Simulation summary

HoV2B6 in P6/mmm
functional: PBE
remark: 4f moments left out
magnetic moment: 0.00 μB per formula unit

orthorhombic GdO$_{3}$Sc in Pnma, no. 62
functional: r2SCAN
net magnetic moment per formula unit: 0.00 μB

tetragonal GeTeZr in P4/nmm, no. 129
functional: PBEsol
magnetic moment: 0.00 μB/formula unit

C2S7Cl6 in P-1
functional: r2SCAN+D4
total magnetic moment: 0.00 μB/formula unit